Calculated properties

1. ZrPdCu (I4mm): r2SCAN+rVV10 magnetic moment per atom 0.00 μB per atom
2. MgPa2Rb2Se6 (#12): r2SCAN+rVV10 magnetic moment per atom 0.00 μB per atom
3. Fr2RbV3F12 (R-3): r2SCAN+U magnetic moment per atom 0.33 μB per atom
4. AlCr3 (#223): r²SCAN magnetic moment per atom 0.00 μB per atom
5. CrSn2Ti6 (#189): r²SCAN magnetic moment per atom 0.00 μB per atom
6. CrCsF4 (#189): r2SCAN+U magnetic moment per atom 0.00 μB per atom
7. Mn5PtAs2 (P4/nmm): r2SCAN+rVV10 magnetic moment per atom 0.43 μB per atom
8. Sc3Os3Ge2Si (P-62m): r²SCAN magnetic moment per atom 0.00 μB per atom
9. InAl4Sb5 (Imm2): r2SCAN+rVV10 magnetic moment per atom 0.00 μB per atom
10. CrO7P2Rb (#14): r2SCAN+U magnetic moment per atom 0.00 μB per atom
11. Au2Pd3V (#65): r²SCAN (remark: not the ground state) magnetic moment per atom 0.35 μB per atom
12. Fr2NaPuCl6 (Fm-3m): r2SCAN+U magnetic moment per atom 0.50 μB per atom
13. CeGaMn2O6 (#146): r2SCAN+U magnetic moment per atom 0.90 μB per atom
14. Al5Pt3Sr2 (#72): r²SCAN magnetic moment per atom 0.00 μB per atom
15. CoLaO6Tc (#149): r2SCAN+U magnetic moment per atom 0.00 μB per atom
16. Br18CCs2Zr7 (#148): r2SCAN+rVV10 magnetic moment per atom 0.07 μB per atom
17. Ni2Si2V (#139): HSE06 magnetic moment per atom 0.22 μB per atom
18. C27PbSi26 (#216): r2SCANh magnetic moment per atom 0.00 μB per atom
19. Pd12VZn3 (#123): r²SCAN magnetic moment per atom 0.00 μB per atom
20. Ag2Ba4Mg3 (#12): r²SCAN magnetic moment per atom 0.02 μB per atom
21. AcAsCoO6 (#5): r2SCAN+U magnetic moment per atom 0.00 μB per atom
22. Ag2Pt3S4 (#14): r2SCAN+rVV10 magnetic moment per atom 0.00 μB per atom
23. Al5As3S3 (#26): r2SCAN+rVV10 magnetic moment per atom 0.00 μB per atom
24. CGaN3Zn (#9): HSE06+D3 magnetic moment per atom 0.00 μB per atom